Simulation summary

When Se2Cl2 (Pbcn) is calculated with r2SCAN+D4, the density is 3.28 g/cm³ and the energy above competing phases is 36 meV/atom.

As measured, Gd2O3 (C2/m) has a density of 8.298 g/cm³ (monoclinic). When monoclinic gadolinia (C2/m) is calculated with r2SCAN+rVV10, the density is 8.42 g/cm³, the energy above competing phases is 7 meV/atom and the cohesive energy is 7.19 eV/atom.

We ran r²SCAN on LaBi3Fe4O12 (Pm) and found that its density is 8.17 g/cm³, its energy above competing phases is 27 meV/atom and its cohesive energy is 4.96 eV/atom.

When Na8(HPO4)(PO4)2 (Pmn2_1) is calculated with r²SCAN, the density is 2.42 g/cm³, the energy above competing phases is 35 meV/atom and the cohesive energy is 4.57 eV/atom.

We ran r2SCAN+D4 on Au3IrI6 (P312) and found that its density is 7.82 g/cm³ and its energy above competing phases is 24 meV/atom.

When Na2HgSe2 (Ibam) is calculated with r2SCAN+rVV10, the density is 5.22 g/cm³ and the cohesive energy is 2.52 eV/atom.

We ran r²SCAN on Na3(BF4)F2 (C2/m) and found that its density is 2.53 g/cm³, its energy above competing phases is 111 meV/atom and its cohesive energy is 4.45 eV/atom.

When AgTiO2F (Pnma) is calculated with r²SCAN, the density is 5.96 g/cm³ and the cohesive energy is 5.20 eV/atom.